* Sn2CuIn [P-6m2]: r2SCAN formation energy from the elements 0.20 eV/atom
* SrMgSb2 [Imm2]: r2SCAN formation energy from the elements -0.87 eV/atom
* InAl2PAs2 [P3m1]: PET-OMat-S (machine-learned potential) formation energy from the elements -0.40 eV/atom
* Zr9Pb2C8 [R-3m]: r2SCAN formation energy from the elements -0.88 eV/atom